Calculated properties

* Sc5Se4 (I4/m): HISS density of electronic states g(E) within roughly 0.4 eV on either side of the Fermi level 0.618 states/eV per atom
* K2SnAsH (P21/m): r2SCAN+rVV10 effective mass of electrons along the crystallographic b axis 0.11 mₑ, electron effective mass at 6° from [10−1] 0.25 mₑ, m_n* at 22° to the bc-plane normal 1.8 mₑ
* Hf(0001) on MgO(001) (rock salt structure): r2SCAN+rVV10 interfacial separation 2.57 angstrom
* LaMg9Pd3 (C2/m, monoclinic): r²SCAN shear modulus μ 25.1 GPa, Young's modulus 65.9 GPa, Poisson's ratio σ 0.32, mass per unit volume 4.22 g/cm³, bulk modulus −V(∂P/∂V) 59.1 GPa, elastic anisotropy (universal index) 1.2
* HgZn3S2Se2 (Pm, monoclinic), +3% strain applied along the [100] axis: MACE-MPA-0 (machine-learned potential) elastic strain energy 6.063 meV per atom, uniaxial stress (tension positive) 2.754 GPa
* Cd4BeTe5 (I-4, tetragonal): r2SCAN+rVV10 Pugh's ratio B/G 2.66, v_l 3.46 km/s, transverse elastic wave velocity v_t 1.73 km/s, Debye-averaged speed of sound 1.94 km/s, T_Debye 183 K, minimum lattice thermal conductivity 0.38 W/(m·K)
* ZnCo2O4 (P2/m): r²SCAN r2SCAN phonon thermal conductivity in the a direction at 300 K from Boltzmann transport theory 12.44 W/(m·K), phonon thermal conductivity along b at 300 K from r²SCAN Boltzmann transport calculations 17.05 W/(m·K), lattice thermal conductivity κ_L in the c direction at 300 K from the phonon BTE with the r2SCAN functional 5.53 W/(m·K), phonon mean free path at which the normalized cumulative κ_L reaches 0.5 (BTE with r2SCAN, T = 300 K) 8.4 nm, isotropic average of the lattice thermal conductivity tensor at 300 K without isotopic disorder (phonon Boltzmann equation, r2SCAN meta-GGA) 11.37 W/(m·K), four-phonon scattering rate of heat-carrying phonons normalized to their total rate at 300 K (Boltzmann equation, r2SCAN functional) 16.1 %
* K2MoO(O2)F4 (Cmc21): r2SCAN+rVV10 ΔH_f -2.46 eV/atom
* YMg2Pt2 (Cmc2_1, orthorhombic): r²SCAN shortest Mg–Pt distance 2.58 angstrom, shortest Y–Pt distance 2.92 angstrom
* Ga6AlAs7 (R3, rhombohedral), light: sun, lifetime: 1, gap: HSE06, bands: semilocal: a photovoltaic cell's simulation (drift-diffusion, with HSE06's gap and AMSET on r2SCAN's bands) power conversion efficiency (PCE) under sunlight 19.7 %, open-circuit voltage under solar illumination 0.85 V, short-circuit current density J_sc normalized to solar irradiance 288 mA/W, J–V curve fill factor under solar irradiation 80 %
* Zn3S2Te (R3m): Stillinger-Weber (force field) lowest q = 0 optical phonon frequency ν_opt (minus sign if imaginary) 68.46 1/cm
* CH7N7O4 (Pc, monoclinic): r2SCAN+D3(BJ) (remark: doubtful) average electron effective mass 6.61 mₑ
* TlInF6 (R-3): PET-MAD-S 1.6 (machine-learned potential) K_0 28 GPa
* ZnTe (zinc telluride): r²SCAN high-frequency dielectric constant ε_∞ (r2SCAN) 7.85; vs experimental value: electronic permittivity = 7.3 (optical dielectric constant)
* Pb4SnSe5 (Immm, orthorhombic), (100) facet, film thickness 4.3 Å: PBEsol surface ionization potential 4.73 eV
* amorphous La0.6Y0.4O1.5 deposited on GaN: dielectric-dependent PBE0 (remark: a learned potential made the glass) calculated forbidden gap width of the dielectric 5.299 eV
* HfZr2O3 (P-62c, hexagonal): PBEsol calculated band gap 0.00 eV
* CaRuIn5 (P4/mmm, tetragonal): r²SCAN imaginary part of the dielectric constant due to interband transitions at 0.5 eV 45, imaginary part of the dielectric constant due to interband transitions at 0.75 eV 41, imaginary part of the dielectric constant due to interband transitions at 1 eV 29, imaginary part of the dielectric constant due to interband transitions at 1.25 eV 32, imaginary part of the dielectric constant due to interband transitions at 1.5 eV 31, imaginary part of the dielectric constant due to interband transitions at 2 eV 25
* amorphous Ti0.56Nb0.44O2.22: r2SCAN+rVV10 (remark: a learned potential made the glass) minimum thermal conductivity at 300 K (Cahill-Pohl model) 1.0 W/(m·K), high-temperature amorphous limit of thermal conductivity (Cahill–Pohl) 1.1 W/(m·K), P-wave velocity V_P 5.42 km/s, shear-wave velocity V_S 2.87 km/s
* bixbyite indium oxide (Ia-3, cubic), N-Mg pair (N_O–Mg_In): HSE06 (remark: the host may rearrange around Mg_In–N_O(+4)) pairing energy ((Mg_In-N_O)[4+] from Mg_In[0] + N_O[4+], positive = bound) 2.42 eV
* SrMg2Pt4Si4 (I-42m), at 5 GPa: PBEsol volume 17.6 Å3/atom
* Nb4AuGaC2 (P-6m2): r²SCAN N(E_F) with SOC 0.36 per eV per atom
* CuC3N3H4Br (P-1, triclinic): r2SCAN and r2SCAN+rVV10 static ε_r 4.4
* C5H10N10O2 (P-1, triclinic): r2SCAN+rVV10 density of states effective mass for electrons 8.9 mₑ, N_c at 300 K 6.6e+20 per cm³, CB1–CB2 separation 0.04 eV, hole effective mass m_h* 15 mₑ, m_h* (DOS) 7.2 mₑ, effective density of states for holes at T = 300 K 4.9e+20 per cm³